Calculated properties

At the GGA-PBEsol level, Si₂GeO₆ (C2, monoclinic) (ε_biax = +1.2% in the (001) plane) shows a distance from Ge to its farthest first-shell neighbor of 1.760 Å and a relative change in the (001) interplanar spacing of -0.449 %.